Mn3PtN (R-3m)
functional: SevenNet-0 (machine-learned potential)
cell volume V (hexagonal axes, 15 atoms): 184.4 Å³
volume per atom: 12.29 Å³

La$_{4}$BC$_{5}$ (P4/mmm)
functional: DFT-r2SCAN
cell volume V: 171.5 Å³
number of formula units Z: 1
volume per atom: 17.15 Å³

TaC (P6$_{3}$/mmc)
functional: DFT-PBEsol
cell volume V: 131.2 Å³
number of formula units Z: 6

orthorhombic MgCoCrO4 (Imma)
functional: DFT-r2SCAN
cell volume V: 276.6 Å³
number of formula units Z: 4